Au7InAl2 in I4/mmm
functional: hybrid DFT (HSE06)
calculated energy band gap: 0.0 eV

barium zinc oxide (BaZnO2) in Cmcm
functional: DFT (PBEsol)
lowest zone-center optical phonon frequency (negative if imaginary): 71.14 cm^-1
average κL at 300 K: 4.280 W/mK
directionally averaged lattice thermal conductivity at 300 K without isotope scattering: 4.303 W/mK

ClO3RbU in P21/m
functional: DFT (r2SCAN)
⟨V_Bader⟩(Rb): 27.1 Å3
⟨V_Bader⟩(U): 15.2 Å3
⟨V_Bader⟩(O): 16.6 Å3
⟨V_Bader⟩(Cl): 32.8 Å3

copper gallium chloride (CuGa2Cl8) in P21/c
functional: r²SCAN+U+rVV10
E_above_hull: 0.0 meV atom⁻¹
volumetric mass density: 2.89 g cm⁻³

BrClN in P-1, (100)-plane biaxial strain: +0.8%
functional: HSE06+D3
lowest zone-center optical phonon frequency (negative if imaginary): -127.0 cm^-1

film of LuS(100) [Fm-3m] on GeAsSe(001) [Pnna]
functional: r²SCAN+rVV10
remark: this method failed a lab check: work of separation
ideal work of separation (W_sep): 0.88 J/m2

KNiPaTe3 in P21/m
functional: r²SCAN+rVV10
(ρλ)_max (worst transport axis): 494 ×10⁻¹⁶ Ω m²
spin polarization P of the electric current: -51 %

Li3O4Sb in P-43n
functional: hybrid DFT (HSE06)
average electron effective mass: 0.52 mₑ

ordered Ga0.75Al0.25Sb in P-43m, Ga vacancy (V_{Ga})
functional: r²SCAN+rVV10 with HSE06 band edges
remark: further charges may be stable
full width at half maximum of the emission band at 300 K for electron capture at charge -2: 0.23 eV

silver scandium selenide (AgScSe2) in P-3m1, F at the Se position (F_{Se})
functional: r²SCAN with HSE06 band edges
charge-state transition level (+/-) referenced to the VBM: 1.15 eV
charge-state transition level (+/-) under the CBM: 0.37 eV

Y-Ir-Bi compound YIrBi in P-62m
functional: DFT (r2SCAN)
Bi 6p orbital occupancy per atom: 3.4
normalized first moment of the occupied Bi 6p projected density of states about EF: -4.00 eV

Ti-Ir-Ga compound Ti2IrGa in F-43m
functional: DFT (r2SCAN)
D(EF) with spin-orbit interaction: 0.47 per eV per atom

iron aluminum germanide (Fe2AlGe) in Fm-3m
functional: the calculation of magnetocrystalline anisotropy (cubic symmetry alone, to second order)
MCA constant K from self-consistent r2SCAN calculations: 0.00 MJ/m³
magnetocrystalline anisotropy energy per magnetic site in r2SCAN with self-consistent spin-orbit coupling: 0.000 meV

TlPbFeF6 in P3
functional: r²SCAN+U
⟨V_Bader⟩(Tl): 26.3 Å3
⟨V_Bader⟩(Pb): 22.6 Å3
⟨V_Bader⟩(Fe): 7.3 Å3
⟨V_Bader⟩(F): 14.3 Å3

Ca-Rh-Pt-Ga compound CaRhPtGa2 in P4/nmm
functional: DFT (r2SCAN)
ε′(633 nm): -11
absorptive part ε2 of the complex permittivity for 633 nm light: 21

CoF12O4S2Sb2 in P-1
functional: r²SCAN+U+rVV10
ΔEf: -2.1 eV per atom